| formula | space group | functional | result |
|---|---|---|---|
| Ba<sub>2</sub>LaFeO<sub>5</sub> | P2<sub>1</sub>/c | r²SCAN+U | electric field gradient (EFG) V<sub>zz</sub> at lanthanum nuclei 13.2 ×10²¹ V/m²; asymmetry parameter of the electric field gradient at La 0.63; magnitude of the La quadrupole coupling constant 65.8 MHz; max. NQR freq. (La) 13.5 MHz; electric field gradient (EFG) V<sub>zz</sub> at iron nuclei -2.06 ×10²¹ V/m²; asymmetry parameter of the electric field gradient at Fe 0.88 |
| AuPSe | Pca2<sub>1</sub> | r²SCAN+rVV10 | electric field gradient (EFG) V<sub>zz</sub> at phosphorus nuclei 7.25 ×10²¹ V/m²; asymmetry parameter of the electric field gradient at P 0.79; electric field gradient (EFG) V<sub>zz</sub> at selenium nuclei -19.2 ×10²¹ V/m²; asymmetry parameter of the electric field gradient at Se 0.93 |